Simulation summary

Compound & Space group & Theory & Bulk modulus B [GPa] \\
\hline
Sc$_2$RhZn & Fm$\bar{3}$m, no. 225 & HSE06 hybrid DFT & 111 \\
CaNi2As2 & I4/mmm & r2SCAN meta-GGA & 93 \\